ZrFeSi (space group Pnma)
functional: DFT (r2SCAN)
remark: metallic, and in good metals electrons carry most of the heat
B/G ratio: 1.56
speed of longitudinal sound waves: 6.70 km s⁻¹
shear-wave speed cs: 3.94 km s⁻¹
mean sound velocity vm: 4.37 km s⁻¹
ΘD: 522 K
theoretical minimum κL: 1.3 W/m·K

Y2Zn6Ge3 (space group P-62m)
functional: DFT (r2SCAN)
remark: metallic, and in good metals electrons carry most of the heat
B/G ratio: 1.60
speed of longitudinal sound waves: 4.94 km s⁻¹
shear-wave speed cs: 2.88 km s⁻¹
mean sound velocity vm: 3.20 km s⁻¹
ΘD: 364 K
theoretical minimum κL: 0.87 W/m·K

Sc5SnTe5 (space group C2/m)
functional: r2SCAN+rVV10
remark: metallic, and in good metals electrons carry most of the heat
B/G ratio: 1.53
speed of longitudinal sound waves: 4.42 km s⁻¹
shear-wave speed cs: 2.61 km s⁻¹
mean sound velocity vm: 2.89 km s⁻¹
ΘD: 287 K
theoretical minimum κL: 0.59 W/m·K

LaTaO4 (lanthanum tantalate) (space group Cmc21)
functional: DFT (r2SCAN)
B/G ratio: 1.96
speed of longitudinal sound waves: 5.51 km s⁻¹
shear-wave speed cs: 3.04 km s⁻¹
mean sound velocity vm: 3.39 km s⁻¹
ΘD: 422 K
theoretical minimum κL: 1.1 W/m·K

MnSnSe3 (space group P21/m)
functional: r2SCAN+rVV10
remark: metallic, and in good metals electrons carry most of the heat
B/G ratio: 2.06
speed of longitudinal sound waves: 3.25 km s⁻¹
shear-wave speed cs: 1.77 km s⁻¹
mean sound velocity vm: 1.97 km s⁻¹
ΘD: 204 K
theoretical minimum κL: 0.46 W/m·K

La4PdPt (space group P4/mcc)
functional: DFT (r2SCAN)
remark: metallic, and in good metals electrons carry most of the heat
B/G ratio: 4.40
speed of longitudinal sound waves: 2.88 km s⁻¹
shear-wave speed cs: 1.20 km s⁻¹
mean sound velocity vm: 1.36 km s⁻¹
ΘD: 131 K
theoretical minimum κL: 0.31 W/m·K

SrTiH5 (space group Pnma)
functional: DFT (r2SCAN)
B/G ratio: 1.60
speed of longitudinal sound waves: 5.31 km s⁻¹
shear-wave speed cs: 3.10 km s⁻¹
mean sound velocity vm: 3.44 km s⁻¹
ΘD: 465 K
theoretical minimum κL: 1.3 W/m·K

PtAg5 (space group Cm)
functional: DFT (r2SCAN)
remark: metallic, and in good metals electrons carry most of the heat
B/G ratio: 3.57
speed of longitudinal sound waves: 3.75 km s⁻¹
shear-wave speed cs: 1.69 km s⁻¹
mean sound velocity vm: 1.91 km s⁻¹
ΘD: 222 K
theoretical minimum κL: 0.60 W/m·K